First-principles data

DFT-r2SCAN gives La2Pt4GeSi3 in P-4m2, No. 115 a Fermi-level density of states g(E_F) in the presence of SOC of 0.47 per eV per atom.